First-principles data

| Compound | Symmetry | Method | Result |
|---|---|---|---|
| orthorhombic V2TiO5 | Cmcm | PET-OMat-S (machine-learned potential) | cell volume (Z = 4) 381.9 Å³ |
| KLiTe | P4/nmm | DFT (r2SCAN) | cell volume 180.5 Å³; number of atoms in the cell 6; volume per atom 30.09 Å³ |
| Ba2RhTaO6 | P4/mmm | DFT (r2SCAN) | cell volume (10 atoms) 134.2 Å³ |
| tetragonal Fe4PtAl5 | P4/mmm | DFT (PBEsol) | cell volume (Z = 1) 120.0 Å³; volume per atom 12.00 Å³ |
| trigonal Ta5NbC3 | P3m1 | DFT (PBEsol) | cell volume 122.8 Å³; number of atoms in the cell 9 |
| monoclinic Li4Co5SnO12 | C2/m | r2SCAN+U | cell volume 408.3 Å³; number of formula units Z 2; volume per atom 9.280 Å³ |
| orthorhombic V3C2 | Cmcm | r2SCAN+rVV10 | cell volume 192.8 Å³; number of atoms in the cell 20 |
| monoclinic Zn2LaAuTe4 | P2/m | DFT (PBEsol) | cell volume (Z = 1) 209.9 Å³ |
| Ca2Sn2Se3S | I4/mmm | PET-MAD-S 1.6+D3(BJ) (machine-learned potential) | cell volume 410.9 Å³; number of formula units Z 2 |
| 9R-zinc sulphide | - | MS2 | cell volume (hexagonal axes) 351.3 Å³; number of formula units Z 9 |
| orthorhombic Pb3HfZr2O9 | Cmmm | WC | cell volume (30 atoms) 426.6 Å³; volume per atom 14.22 Å³ |
| triclinic C18H10Cl2O2S2 | P-1 | rVV10 | cell volume 372.3 Å³; number of formula units Z 1 |
| orthorhombic Mo2RhAl | Pmmm | DFT (r2SCAN) | cell volume (4 atoms) 59.04 Å³; volume per atom 14.76 Å³ |
| orthorhombic BP (boron phosphide) | Fmm2 | r2SCAN+rVV10 | cell volume (Z = 4) 134.1 Å³ |
| orthorhombic HfNAt | Pmmn | vdW-DF2 | cell volume 163.3 Å³; number of formula units Z 2 |
| Fe2AlGe | Fm-3m | DFT (LDA) | cell volume (16 atoms) 176.8 Å³ |